Computed values

| crystal | space group | method | result |
|---|---|---|---|
| hexagonal GaCd2Mg6 | P-62m | r²SCAN | mean Bader charge (Mg) 1.39 e; mean Bader charge (Cd) -2.66 e; mean Bader charge (Ga) -3.04 e |
| monoclinic Ti6MnS12 | C2/m | r²SCAN | mean Bader charge (Mn) 1.29 e; mean Bader charge (Ti) 1.81 e; mean Bader charge (S) -1.02 e |
| tetragonal Ga4Au3PtBa2 | P-4m2 | r²SCAN | mean Bader charge (Ba) 1.32 e; mean Bader charge (Pt) -1.01 e; mean Bader charge (Au) -1.03 e; mean Bader charge (Ga) 0.36 e |
| monoclinic CuPdBa2 | P21/m | r²SCAN | mean Bader charge (Ba) 1.08 e; mean Bader charge (Pd) -1.34 e; mean Bader charge (Cu) -0.83 e |
| tetragonal Nb2YGe2 | I4/mmm | r²SCAN | mean Bader charge (Y) 1.70 e; mean Bader charge (Nb) 0.52 e; mean Bader charge (Ge) -1.37 e |
| Pd8ZnP2 | C2/m | r²SCAN | mean Bader charge (Pd) -0.09 e; mean Bader charge (Zn) 0.51 e; mean Bader charge (P) 0.10 e |
| monoclinic RuMn5 | C2/m | r²SCAN | mean Bader charge (Mn) 0.22 e; mean Bader charge (Ru) -1.08 e |
| tetragonal Fe5CaSr4O15 | P4/m | r2SCAN+U | mean Bader charge (Sr) 1.63 e; mean Bader charge (Ca) 1.65 e; mean Bader charge (Fe) 1.97 e; mean Bader charge (O) -1.20 e |
| tetragonal Al4InPt3La2 | P-4m2 | r²SCAN | mean Bader charge (La) 1.58 e; mean Bader charge (Pt) -2.91 e; mean Bader charge (In) -0.69 e; mean Bader charge (Al) 1.56 e |
| Pd4SbAs | Cmc21 | r²SCAN | mean Bader charge (Pd) -0.16 e; mean Bader charge (Sb) 0.56 e; mean Bader charge (As) 0.10 e |
| monoclinic PrNaP2S6 | P21/c | r²SCAN | mean Bader charge (Na) 0.89 e; mean Bader charge (Pr) 2.01 e; mean Bader charge (P) 1.39 e; mean Bader charge (S) -0.95 e |
| cubic CeCaF6 | Fm-3m | r²SCAN | mean Bader charge (Ca) 1.72 e; mean Bader charge (Ce) 2.68 e; mean Bader charge (F) -0.73 e |
| rhombohedral Zn16CuSc2 | R3m | r²SCAN | mean Bader charge (Sc) 1.53 e; mean Bader charge (Cu) -0.28 e; mean Bader charge (Zn) -0.17 e |
| trigonal AlZnAgF6 | P-31c | r²SCAN | mean Bader charge (Ag) 0.84 e; mean Bader charge (Zn) 1.52 e; mean Bader charge (Al) 2.63 e; mean Bader charge (F) -0.83 e |
| trigonal PuMnRbCl6 | P-31c | r2SCAN+U | mean Bader charge (Rb) 0.90 e; mean Bader charge (Mn) 1.47 e; mean Bader charge (Pu) 2.07 e; mean Bader charge (Cl) -0.74 e |
| Cr(C3H6O)2(SCN)2 | P-1 | r2SCAN+rVV10 | mean Bader charge (N) -1.48 e; mean Bader charge (H) 0.07 e; mean Bader charge (Cr) 1.55 e; mean Bader charge (C) 0.33 e; mean Bader charge (O) -1.24 e; mean Bader charge (S) 0.19 e |